First-principles data

When Li3CuO3 [P42/mnm] is calculated with DFT (r2SCAN), the EFG tensor eigenvalue Vzz for Cu is -10.1 ×10²¹ V/m², the EFG asymmetry (Cu) is 0.10, the magnitude of e²qQ/h at the Cu site is 53.8 MHz and the frequency of the uppermost Cu NQR line is 26.9 MHz. When CaCo3Si2 [P6/mmm, no. 191] is calculated with DFT (r2SCAN), the EFG tensor eigenvalue Vzz for Ca is 1.42 ×10²¹ V/m², the EFG asymmetry (Ca) is 0.11, the magnitude of e²qQ/h at the Ca site is 1.40 MHz, the frequency of the uppermost Ca NQR line is 0.300 MHz, the EFG tensor eigenvalue Vzz for Co is 5.27 ×10²¹ V/m² and the EFG asymmetry (Co) is 0.19. We ran DFT (r2SCAN) on ZrCuZn2 [Cmcm, no. 63] and found that its EFG tensor eigenvalue Vzz for Zr is 1.62 ×10²¹ V/m², its EFG asymmetry (Zr) is 0.28, its magnitude of e²qQ/h at the Zr site is 6.88 MHz, its frequency of the uppermost Zr NQR line is 2.03 MHz, its EFG tensor eigenvalue Vzz for Cu is 0.89 ×10²¹ V/m² and its EFG asymmetry (Cu) is 0.94. When BaCuScTe2S [Cmcm, no. 63] is calculated with r2SCAN+rVV10, the EFG tensor eigenvalue Vzz for Ba is 3.99 ×10²¹ V/m², the EFG asymmetry (Ba) is 0.21, the magnitude of e²qQ/h at the Ba site is 22.8 MHz, the frequency of the uppermost Ba NQR line is 11.5 MHz, the EFG tensor eigenvalue Vzz for Cu is -1.57 ×10²¹ V/m² and the EFG asymmetry (Cu) is 0.31. We ran DFT (r2SCAN) on zinc pyroarsenate [C2/m, no. 12] and found that its EFG tensor eigenvalue Vzz for Zn is 5.50 ×10²¹ V/m², its EFG asymmetry (Zn) is 0.20, its magnitude of e²qQ/h at the Zn site is 16.2 MHz, its frequency of the uppermost Zn NQR line is 4.83 MHz, its EFG tensor eigenvalue Vzz for As is 15.7 ×10²¹ V/m² and its EFG asymmetry (As) is 0.05. When CaAgIn2Br5 [Cmc2_1, no. 36] is calculated with r2SCAN+rVV10, the EFG tensor eigenvalue Vzz for Ag is 8.38 ×10²¹ V/m², the EFG asymmetry (Ag) is 0.56, the EFG tensor eigenvalue Vzz for Ca is 0.63 ×10²¹ V/m², the EFG asymmetry (Ca) is 0.50, the magnitude of e²qQ/h at the Ca site is 0.623 MHz and the frequency of the uppermost Ca NQR line is 0.130 MHz. When Ag4Au4Sb [I4/mmm, no. 139] is calculated with DFT (r2SCAN), the EFG tensor eigenvalue Vzz for Ag is 1.61 ×10²¹ V/m², the EFG asymmetry (Ag) is 0.64, the EFG tensor eigenvalue Vzz for Sb is -14.3 ×10²¹ V/m², the EFG asymmetry (Sb) is 0.00, the magnitude of e²qQ/h at the Sb site is 187 MHz and the frequency of the uppermost Sb NQR line is 56.1 MHz. We ran r2SCAN+rVV10 on BaAg2Te2 [I4/mmm, no. 139] and found that its EFG tensor eigenvalue Vzz for Ag is -1.07 ×10²¹ V/m², its EFG asymmetry (Ag) is 0.00, its EFG tensor eigenvalue Vzz for Ba is 0.92 ×10²¹ V/m², its EFG asymmetry (Ba) is 0.00, its magnitude of e²qQ/h at the Ba site is 5.23 MHz and its frequency of the uppermost Ba NQR line is 2.61 MHz. We ran r2SCAN+rVV10 on C11H9CuIN3O [P-1, no. 2] and found that its EFG tensor eigenvalue Vzz for Cu is -5.75 ×10²¹ V/m², its EFG asymmetry (Cu) is 0.94, its magnitude of e²qQ/h at the Cu site is 30.6 MHz, its frequency of the uppermost Cu NQR line is 17.4 MHz, its EFG tensor eigenvalue Vzz for O is 19.4 ×10²¹ V/m² and its EFG asymmetry (O) is 0.72. When ZnSi64 [P-43m, no. 215] is calculated with DFT (r2SCAN), the EFG tensor eigenvalue Vzz for Zn is 0.00 ×10²¹ V/m². We ran DFT (r2SCAN) on TiPTe [Immm] and found that its EFG tensor eigenvalue Vzz for Te is 13.2 ×10²¹ V/m² and its EFG asymmetry (Te) is 0.50. We ran DFT (r2SCAN) on PbGe2O6 [P-31m, no. 162] and found that its EFG tensor eigenvalue Vzz for O is -12.1 ×10²¹ V/m², its EFG asymmetry (O) is 0.40, its magnitude of e²qQ/h at the O site is 7.48 MHz and its frequency of the uppermost O NQR line is 2.18 MHz. When Ti4Ni3Zn2 [C2/m] is calculated with DFT (r2SCAN), the EFG tensor eigenvalue Vzz for Zn is -2.75 ×10²¹ V/m², the EFG asymmetry (Zn) is 0.29, the magnitude of e²qQ/h at the Zn site is 8.12 MHz and the frequency of the uppermost Zn NQR line is 2.40 MHz. When La4Rh12B3As [Im-3m] is calculated with DFT (r2SCAN), the EFG tensor eigenvalue Vzz for La is -0.55 ×10²¹ V/m², the EFG asymmetry (La) is 0.00, the magnitude of e²qQ/h at the La site is 2.75 MHz, the frequency of the uppermost La NQR line is 0.588 MHz, the EFG tensor eigenvalue Vzz for B is -0.50 ×10²¹ V/m² and the EFG asymmetry (B) is 0.00. When Gd2Zn6Ge3 [P-62m, no. 189] is calculated with DFT (r2SCAN), the EFG tensor eigenvalue Vzz for Gd is -5.55 ×10²¹ V/m², the EFG asymmetry (Gd) is 0.00, the magnitude of e²qQ/h at the Gd site is 170 MHz, the frequency of the uppermost Gd NQR line is 85.2 MHz, the EFG tensor eigenvalue Vzz for Ge is 3.70 ×10²¹ V/m² and the EFG asymmetry (Ge) is 0.32. We ran r2SCAN+rVV10 on CrPSe3 [Pnma, no. 62] and found that its EFG tensor eigenvalue Vzz for Cr is 0.95 ×10²¹ V/m², its EFG asymmetry (Cr) is 0.32, its magnitude of e²qQ/h at the Cr site is 3.43 MHz, its frequency of the uppermost Cr NQR line is 1.75 MHz, its EFG tensor eigenvalue Vzz for P is -6.63 ×10²¹ V/m² and its EFG asymmetry (P) is 0.15.